DFT results

ZnSe in P63/mmc | DFT (LDA) | density of states N(E) averaged over approximately E<sub>F</sub> ± 0.2 eV: 0.165 states/eV per atom | average band velocity magnitude at E<sub>F</sub>: 3.880 10⁵ m/s | energy relative to zinc blende: 282.8 meV per atom
ordered Sn<sub>0.5</sub>Ge<sub>0.5</sub> in P-3m1, biaxial ε<sub>∥</sub> = -0.8%, (0001) plane | BEEF-vdW | density of states N(E) averaged over approximately E<sub>F</sub> ± 0.2 eV: 0.249 states/eV per atom | average band velocity magnitude at E<sub>F</sub>: 4.077 10⁵ m/s | energy relative to the unstrained structure: 1.066 meV per atom | average in-plane normal stress (+ tensile, − compressive): -0.645 GPa
CaTiIrAl in P4/nmm | LAK (remark: doubtful: the average over energy may be far from the value at the Fermi level itself, and can even change the other way) | density of states N(E) averaged over approximately E<sub>F</sub> ± 0.2 eV: 0.157 states/eV per atom
ordered Si<sub>0.5</sub>Ge<sub>0.3</sub>Sn<sub>0.2</sub> in R3m, at a pressure of 2 GPa | r2SCAN+rVV10+SOC | density of states N(E) averaged over approximately E<sub>F</sub> ± 0.2 eV: 0.061 states/eV per atom
PbGe9 in I-4m2 | GFN1-xTB (tight binding) | density of states N(E) averaged over approximately E<sub>F</sub> ± 0.2 eV: 0.080 states/eV per atom
Ta2C in R-3m, on the lattice of Hf2C | hybrid DFT (HSE06) | density of states N(E) averaged over approximately E<sub>F</sub> ± 0.2 eV: 0.457 states/eV per atom | average band velocity magnitude at E<sub>F</sub>: 3.657 10⁵ m/s
Y<sub>2</sub>ZrCu<sub>3</sub> in P-3m1 | BLYP | density of states N(E) averaged over approximately E<sub>F</sub> ± 0.2 eV: 1.140 states/eV per atom
Sn<sub>3</sub>Ge<sub>4</sub>C in P3m1, uniaxial strain ∥ [0001]: -1% | DFT (r2SCAN) | density of states N(E) averaged over approximately E<sub>F</sub> ± 0.2 eV: 0.115 states/eV per atom | energy relative to the unstrained structure: 1.126 meV per atom | stress along the uniaxial loading direction (positive for tension): -1.490 GPa
Ti<sub>3</sub>Ru<sub>2</sub>Cu in P-3m1 | DFT-PBEsol | density of states N(E) averaged over approximately E<sub>F</sub> ± 0.2 eV: 0.596 states/eV per atom
LaPd<sub>2</sub> in Fd-3m, using the YbPd<sub>2</sub> cell parameters | v2-sregTM | density of states N(E) averaged over approximately E<sub>F</sub> ± 0.2 eV: 0.553 states/eV per atom
MnAl2 in Fddd, (010) surface, 7.9 Å film | DFT-PBEsol | density of states N(E) averaged over approximately E<sub>F</sub> ± 0.2 eV: 0.614 states/eV per atom | spin polarization near E<sub>F</sub>: -64.55 % | largest atomic spin magnetic moment: 2.519 Bohr magnetons
SrAu<sub>3</sub>Ga in I4mm | vdW-DF3-opt2 | density of states N(E) averaged over approximately E<sub>F</sub> ± 0.2 eV: 0.417 states/eV per atom
MnGaGe in P4/nmm, uniaxial strain ∥ [100]: -2.4% | DFT (LDA) | density of states N(E) averaged over approximately E<sub>F</sub> ± 0.2 eV: 0.721 states/eV per atom | spin polarization near E<sub>F</sub>: -22.45 % | largest atomic spin magnetic moment: 2.034 Bohr magnetons [lab value: unstrained MnGaGe (Cu2Sb type, P4/nmm): ordered moment = 1.66 μB (for Mn, M(I) site)]
Nb<sub>4</sub>Au(001) slab in C2/m, thickness t = 5.4 Å | DFT-PBEsol | density of states N(E) averaged over approximately E<sub>F</sub> ± 0.2 eV: 1.243 states/eV per atom
SnSi5C2 in Pmm2, +3.6% shear strain between [010] and [100] | hybrid DFT (HSE06) | density of states N(E) averaged over approximately E<sub>F</sub> ± 0.2 eV: 0.203 states/eV per atom
MgZrRh(100) slab in P4/nmm, thickness t = 13.0 Å | r2SCAN+D3(BJ)-ATM | density of states N(E) averaged over approximately E<sub>F</sub> ± 0.2 eV: 0.594 states/eV per atom